| formula | space group | functional | states at Fermi level with spin-orbit coupling [per eV per atom] |
|---|---|---|---|
| Y2Pt3AgGe4 | P-4m2 | r²SCAN | 0.43 |